Computed values

tetragonal In2La4Ca2SO [I4/mmm, No. 139] was studied in HSE06, where its unit cell volume (20 atoms) equals 570.4 Å³.
Within HSE06, monoclinic Fe4Si5Ge3 [C2, No. 5] is found to have a unit cell volume (24 atoms) of 358.0 Å³.
Within rVV10, monoclinic In2Y2Se5S [Cm, No. 8] is found to have a unit cell volume of 578.6 Å³ and a number of formula units Z of 2.
Within r2SCAN, Li4MgTiAl2 [R-3m] is found to have a unit cell volume (hexagonal axes) of 390.5 Å³ and a number of formula units Z of 3.